Computed values

Within r²SCAN with spin–orbit coupling, Ga1 Ge1 Ni6 in Fm-3m, cubic is found to have a μ_orb of Ni (spins ∥ a) of 0.014 Bohr magnetons. the LaPb3(110)/SiC(110) (F-43m) contact was studied in r²SCAN+rVV10 with HSE06 band edges (remark: this method failed a lab check: a barrier's change between two metals on one substrate), where its Schottky barrier to the conduction band equals 0.59 eV and its Schottky barrier to the valence band equals 1.63 eV. Within r2SCAN, Fe8 In1 Ta3 in P3m1, trigonal is found to have an indium site moment of -0.06 Bohr magnetons. Y on As's site in zircon-type YAsO4 in I41/amd was studied in r²SCAN with HSE06 band edges, where its number of unpaired electrons (q = +4) equals 0.00, its number of unpaired electrons (q = +3) equals 1, its number of unpaired electrons (q = +2) equals 0.00, its number of unpaired electrons (q = +1) equals 1, its number of unpaired electrons (q = 0) equals 0.00 and its number of unpaired electrons (q = -1) equals 1. C4Br4S3 in P-1 (at 3 GPa) was studied in r²SCAN+D3(BJ), where its CBM effective mass equals 1.16 m_0. Li1 Mo1 N2 in P6_3/mmc, hexagonal was studied in r2SCAN, where its density equals 5.72 g/cm^3, its formation energy with respect to competing phases equals 111 meV atom⁻¹, its cohesive energy equals 4.84 eV per atom and its N(EF) equals 0.56 per eV per atom. Within r2SCAN, Cs3TbF6 in Fm-3m is found to have a Cs 5p electron count per atom (filled states) of 5.9, a barycentre of the filled part of the Cs 5p band referenced to the valence band edge Ev of -5.10 eV, a Tb 5d electron count per atom (filled states) of 1.1, a barycentre of the filled part of the Tb 5d band referenced to the valence band edge Ev of -1.39 eV, a F 2p electron count per atom (filled states) of 5.7 and a barycentre of the filled part of the F 2p band referenced to the valence band edge Ev of -0.81 eV. Ca1 Cu6 Ni6 in Immm, orthorhombic was studied in r2SCAN, where its R(450 nm) equals 53 %, its R(550 nm) equals 57 %, its R(633 nm) equals 60 % and its R(650 nm) equals 60 %. Within r²SCAN+rVV10, a BaO(100)/trigonal Si3N4(10-10) junction is found to have an ideal work of separation of 2.38 J/m², a smallest cross-interface atomic separation of 1.58 Å and an interfacial dipole energy of -1.35 eV. Within LDA+SOC, Ge2 La1 Pd1 Zn1 in I-4m2, tetragonal is found to have a DOS near EF (about ±0.2 eV) of 0.262 states/eV per atom. Cs2 Eu1 F6 Na1 in Fm-3m, cubic was studied in r2SCAN, where its minimum europium–fluorine bond distance d_min equals 2.23 Å, its minimum sodium–fluorine bond distance d_min equals 2.32 Å and its minimum cesium–fluorine bond distance d_min equals 3.22 Å. Within r2SCAN, Y4NiIr3 in Pmmm is found to have an ε2 at 3 eV excluding the intraband (Drude) term of 9.1 and an ε2 at 5 eV excluding the intraband (Drude) term of 11.